Calculated properties

Calculations on the (0 0 1) Ni2Pt2Zn3Ge surface in P4/mmm (no spin) with r2SCAN yield a surface energy of 1.23 J/m^2.

With HSE06, we obtain for ordered MnTe0.0625Se0.9375 in I-43m a crystal density of 4.34 g/cc and an E_compound − E_competing phases of 5 meV/atom.

With r2SCAN+rVV10, we obtain for Ca5MgTe6 in C2/m (at 300 K) a 3rd-order/2nd-order force ratio in percent for thermal displacements with classical statistics of 21 and a 4ph percentage of the scattering rate of heat-carrying modes of 14.

Calculations on the LaxBi1−xScO3 (x = 0.5)/BaxSr1−xTiO3 (x = 0.5) heterojunction on Ba0.5Sr0.5TiO3(001) with a dielectric-dependent hybrid+SOC (remark: this method failed a lab check: barrier for electrons) yield a conduction band offset Ec(Ba0.5Sr0.5TiO3) − Ec(La0.5Bi0.5ScO3) of -1.180 eV.

Calculations on tetragonal ZnGeAs2(110) with a tetragonal ZnGeP2(110) overlayer with r2SCAN+rVV10 yield a work of separation per unit interface area of 1.84 J/m^2, a smallest atom-to-atom distance between the two slabs of 2.34 angstrom and an interface dipole energy of 0.13 eV.

Calculations on Pt9InSb2 in P4/mmm with r2SCAN yield a shortest Pt–Sb distance of 2.80 angstrom, a nearest-neighbour Pt–Pt distance of 2.83 angstrom and a shortest Pt–In distance of 2.86 angstrom.

Calculations on holes in BiN2F5 in Immm with r2SCAN+SOC (remark: The holes are so heavy that they may hop rather than move in bands, which the calculation assumes) yield a thermopower at 900 K for a doping level of 1e+18 cm⁻³ of 887 uV/K, a thermopower at 900 K for a doping level of 1e+19 cm⁻³ of 689 uV/K, a thermopower at 900 K for a doping level of 1e+20 cm⁻³ of 490 uV/K and a thermopower at 900 K for a doping level of 1e+21 cm⁻³ of 291 uV/K.

With r2SCAN, from the optical spectrum, we obtain for PuIn in P4/mmm a plasma frequency of the Drude term of 2.35 eV.